MAX-phase Ti2GaN by r²SCAN -> elastic constant C11 328 GPa, elastic constant C12 81.4 GPa, elastic constant C33 302 GPa, elastic constant C44 130 GPa, elastic constant C66 123 GPa